Computed values

PBEsol gives Be2 Cu3 Zn1 (space group P$\bar{3}$m1) a volume of the unit cell of 63.26 Å³ and a number of formula units Z of 1.

LDA predicts that Mo3 Re1 S8 (space group Imm2) has a unit-cell volume of 401.2 Å³, a number of formula units Z of 2 and a volume per atom of 16.72 Å³.

TPSS predicts that Sr2ZrTiO6 (space group Fm-3m) has a unit cell volume of 528.9 Å³, a number of atoms in the cell of 40 and a volume per atom of 13.22 Å³.

HSE06 predicts that Nb1 O4 Sc1 (space group I4$_{1}$/a) has a volume of the unit cell (Z = 8) of 566.4 Å³.

r2SCAN+rVV10 predicts that Be1 Br1 F1 (space group Cmc2$_{1}$) has a conventional cell volume (Z = 4) of 223.0 Å³.

vdW-DF-C09 predicts that Pt1 Ta2 (space group I4/mmm) has a cell volume (6 atoms) of 100.0 Å³ and a volume per atom of 16.67 Å³.

r2SCAN+rVV10 predicts that Ca1 Cl6 Ge1 K2 (space group R3) has a unit-cell volume (hexagonal axes, Z = 3) of 842.4 Å³.

r2SCAN gives Si1 Y1 Zn1 (space group P$\bar{6}$m2) a unit cell volume (3 atoms) of 58.77 Å³.